{"formula": "AgCuLa2", "sg": "Pmn21, #31", "xc": "r2SCAN", "unit-cell volume (Z = 2) [Å³]": 214.6}
{"formula": "NSiTi2", "sg": "P63/mmc, #194", "xc": "r2SCAN", "unit-cell volume (Z = 2) [Å³]": 97.84}
{"formula": "F6NbZr", "sg": "Fm-3m, #225", "xc": "SevenNet-l3i5 (machine-learned potential)", "unit-cell volume [Å³]": 610.0, "number of formula units Z": 4}
{"formula": "F6KMoV", "sg": "P4/nmm, #129", "xc": "r2SCAN+U", "unit-cell volume [Å³]": 282.2, "number of atoms in the cell": 18}
{"formula": "A15 niobium-three-tin", "sg": "Pm-3n, #223", "xc": "r2SCAN+SOC", "unit-cell volume (8 atoms) [Å³]": 149.3}
{"formula": "ZnCdSb2P2", "sg": "P1", "xc": "MACE-MPA-0 (machine-learned potential)", "unit-cell volume [Å³]": 155.7, "number of formula units Z": 1, "volume per atom [Å³]": 25.96}
{"formula": "B2BaRh2", "sg": "I4/mmm, #139", "xc": "LDA", "unit-cell volume (Z = 2) [Å³]": 165.9}
{"formula": "FeLa2RuSi4", "sg": "Amm2, #38", "xc": "PBEsol", "unit-cell volume [Å³]": 289.9, "number of formula units Z": 2, "volume per atom [Å³]": 18.12}
{"formula": "anhydrous carnotite (KO6UV)", "xc": "r2SCAN", "unit-cell volume [Å³]": 600.1, "number of atoms in the cell": 36, "volume per atom [Å³]": 16.67}
{"formula": "C2NNb3", "sg": "Immm, #71", "xc": "OFR2", "unit-cell volume (12 atoms) [Å³]": 132.1}
{"formula": "CdGe2N4Sn", "sg": "Cm, #8", "xc": "r2SCAN", "unit-cell volume (Z = 2) [Å³]": 218.3}
{"formula": "SSeZn2", "sg": "R3m, #160", "xc": "PBE", "unit-cell volume (hexagonal axes) [Å³]": 261.7, "number of formula units Z": 3, "volume per atom [Å³]": 21.81}
{"formula": "Y2Ge3Cl", "sg": "Cmcm", "xc": "r2SCAN+rVV10", "unit-cell volume (Z = 4) [Å³]": 507.4}
{"formula": "Ca2N2Ru", "sg": "I4/mmm, #139", "xc": "PBEsol", "unit-cell volume (Z = 2) [Å³]": 153.9}
{"formula": "CuNi", "sg": "C2/m, #12", "xc": "MACE-MPA-0 (machine-learned potential)", "unit-cell volume (8 atoms) [Å³]": 91.28}
{"formula": "CGe3Si4", "sg": "P-43m, #215", "xc": "PBE", "unit-cell volume (8 atoms) [Å³]": 148.8, "volume per atom [Å³]": 18.60}
{"formula": "ferroelectric lithium metaniobate", "xc": "vdW-DF2", "unit-cell volume (hexagonal axes, Z = 6) [Å³]": 342.2}
{"formula": "Nb2TaTiZn12", "sg": "I4/mmm, #139", "xc": "PBEsol", "unit-cell volume [Å³]": 463.6, "number of atoms in the cell": 32, "volume per atom [Å³]": 14.49}
{"formula": "CsLiZnF4", "sg": "P4/mmm", "xc": "MACE-MPA-0 (machine-learned potential)", "unit-cell volume [Å³]": 119.9, "number of formula units Z": 1}
{"formula": "BiSbSnTe4", "sg": "P21/m, #11", "xc": "LDA", "unit-cell volume (Z = 2) [Å³]": 445.8}
{"formula": "WMoO6", "sg": "Cmmm", "xc": "r2SCAN", "unit-cell volume (48 atoms) [Å³]": 719.8}
{"formula": "ErMnO3", "sg": "Pnma", "xc": "PBEsol", "unit-cell volume [Å³]": 212.3, "number of formula units Z": 4}
{"formula": "CoMn2Ni", "sg": "P4/mmm, #123", "xc": "PBE", "unit-cell volume [Å³]": 48.44, "number of formula units Z": 1}
{"formula": "AuPdY3", "sg": "Pmc21, #26", "xc": "r2SCAN", "unit-cell volume (Z = 2) [Å³]": 247.8}
{"formula": "La3Rh2Si4Zn2", "sg": "Immm, #71", "xc": "r2SCAN", "unit-cell volume [Å³]": 438.7, "number of formula units Z": 2}
{"formula": "CuTe2Zr", "sg": "Pm, #6", "xc": "r2SCAN+rVV10", "unit-cell volume [Å³]": 200.5, "number of formula units Z": 2}
{"formula": "Cr3Li2MgO24S6", "sg": "P1, #1", "xc": "r2SCAN+U", "unit-cell volume [Å³]": 448.2, "number of formula units Z": 1}
{"formula": "potassium trifluorocobaltate(II)", "sg": "P4/mmm, #123", "xc": "PBEsol", "unit-cell volume [Å³]": 64.98, "number of atoms in the cell": 5, "volume per atom [Å³]": 13.00}
{"formula": "MgO6PdTe", "sg": "P42nm, #102", "xc": "r2SCAN", "unit-cell volume [Å³]": 194.2, "number of atoms in the cell": 18}
{"formula": "Cd3Se2Te3Zn2", "sg": "Imm2, #44", "xc": "HSE12+SOC", "unit-cell volume [Å³]": 598.4, "number of formula units Z": 2}
{"formula": "lanthanum nickel dicarbide", "sg": "Amm2, #38", "xc": "LDA", "unit-cell volume [Å³]": 105.6, "number of formula units Z": 2}
{"formula": "ordered AlAs0.4P0.6", "sg": "R3m, #160", "xc": "PET-OMat-S (machine-learned potential)", "unit-cell volume (hexagonal axes, 30 atoms) [Å³]": 657.2}